First-principles data

Crystal	Theory	Result	expt.
Sr2PdO3 (001) on top of tetragonal PbTiO3 (210)	r2SCAN+rVV10 with HSE06 band edges	valence band offset of Sr2PdO3 with respect to PbTiO3 0.175 eV; conduction band offset of Sr2PdO3 with respect to PbTiO3 -0.652 eV	-
CdTe (111)B on top of hexagonal MoTe2 (0001)	r2SCAN+rVV10 with HSE06 band edges	valence band offset of CdTe with respect to MoTe2 -0.786 eV; conduction band offset of CdTe with respect to MoTe2 -0.703 eV	the interface of MoTe2 with CdTe: valence band offset = 0.03 eV (MoTe2's edge is the higher, CdTe(111) film on MoTe2(0001), photoemission)
AlAs (110) on top of MgTe2 (110)	r2SCAN+rVV10 with HSE06 band edges	valence band offset of AlAs with respect to MgTe2 -0.209 eV; conduction band offset of AlAs with respect to MgTe2 0.0285 eV	-
Pm-3m CsCl(110) on F-43m InP(110)	r2SCAN+rVV10 with HSE06 band edges	valence band offset of CsCl with respect to InP -2.90 eV; conduction band offset of CsCl with respect to InP 2.30 eV	-